First-principles data

At the GGA-PBEsol level, InCaSiH (No. 156) (remark: doubtful) shows a static k value of 29.7. According to GW (G0W0 from HSE06), TiSrSi2O7 (No. 63) (+0.75% [001] uniaxial strain) has a computed electronic band gap of 7.37 eV.